Computed values

Cr2Ga2Se3S3 (Cm) by r2SCAN+rVV10 -> unit cell volume 415.7 Å³, number of formula units Z 2, volume per atom 20.79 Å³
intermetallic Co4NiAl3 (R3m) by EAM (force field) -> cell volume (hexagonal axes, 24 atoms) 285.7 Å³
Mo2Rh (I4/mmm) by DFT-PBEsol -> volume of the conventional unit cell (Z = 2) 88.26 Å³
intermetallic Ca3Zn (P4/mmm) by DFT-PBEsol -> cell volume 127.2 Å³, number of atoms in the cell 4, volume per atom 31.81 Å³
Ge3CdS2Te2 (P4/mmm) by DFT-PBE -> cell volume V (Z = 1) 195.0 Å³
intermetallic PrAg2Ga2 (I4/mmm) by DFT-PBEsol -> volume of the unit cell (Z = 2) 197.5 Å³
Ta4Pt2C (tantalum platinum carbide) (Fd-3m) by DFT-r2SCAN -> cell volume 1729 Å³, number of atoms in the cell 112
intermetallic HfTiPd6Zn4 (I4/mmm) by DFT-HSE06 -> volume of the conventional unit cell 360.3 Å³, number of formula units Z 2
intermetallic SrAgIn (Imm2) by DFT-HSE06 -> volume of the conventional unit cell (12 atoms) 337.4 Å³, volume per atom 28.12 Å³
FeAl15Ge16O48 (P312) by DFT-r2SCAN -> unit cell volume (Z = 1) 937.6 Å³
Ni2Zn2Nb2O9 (nickel zinc niobium oxide) (P-3c1) by PBE+U -> volume of the conventional unit cell 337.8 Å³, number of formula units Z 2
Zn4SeTe2S (Cm) by DFT-PBEsol -> volume of the conventional unit cell 387.9 Å³, number of formula units Z 2